Within MS0, Ca2Pb2TeS3 [I4/mmm] is found to have a unit-cell volume (16 atoms) of 439.2 Å³.

KAuS2 [#127] was studied in DFT-r2SCAN, where its unit-cell volume equals 198.8 Å³ and its number of formula units Z equals 2.

Within MACE-MPA-0 (machine-learned potential), HfGe2N4 [Pm] is found to have a unit-cell volume (Z = 2) of 194.0 Å³.

Within DFT-r2SCAN, MgPd5Ag4 [#123] is found to have a unit-cell volume of 159.9 Å³ and a number of formula units Z of 1.

SrAu2GeSe4 [#23] was studied in r2SCAN+rVV10, where its unit-cell volume (Z = 2) equals 422.4 Å³ and its volume per atom equals 26.40 Å³.

LiNiGa2 [#225] was studied in DFT-PBEsol, where its unit-cell volume (16 atoms) equals 197.9 Å³.

SiP [#166] was studied in optPBE-vdW, where its unit-cell volume (hexagonal axes, 12 atoms) equals 255.1 Å³.

Within PBE+D3(BJ), Bi3SbTe6 [#160] is found to have a unit-cell volume (hexagonal axes) of 992.2 Å³ and a number of atoms in the cell of 30.

Within PET-OMat-S (machine-learned potential), Ba2Ag2AsP [#187] is found to have a unit-cell volume of 165.8 Å³, a number of formula units Z of 1 and a volume per atom of 27.63 Å³.

Within DFT-r2SCAN, VCuSi [#129] is found to have a unit-cell volume of 75.12 Å³ and a number of atoms in the cell of 6.

Within DFT-PBEsol, Ta3WC4 [R-3m] is found to have a unit-cell volume (hexagonal axes) of 258.8 Å³ and a number of atoms in the cell of 24.

Within r2SCAN+D3, LaSb3F12 [#8] is found to have a unit-cell volume (Z = 2) of 497.6 Å³.

La2TeI2 [#166] was studied in vdW-DF3-opt2, where its unit-cell volume (hexagonal axes, 15 atoms) equals 567.6 Å³.

ScCu2AlO4 [#164] was studied in DFT-r2SCAN, where its unit-cell volume (8 atoms) equals 90.46 Å³.

Within DFT-HSE06, BaLa [#65] is found to have a unit-cell volume (Z = 2) of 195.5 Å³ and a volume per atom of 48.87 Å³.

ilmenite-type LiAsO3 [R-3] was studied in r2SCAN+D4, where its unit-cell volume (hexagonal axes, Z = 6) equals 279.8 Å³.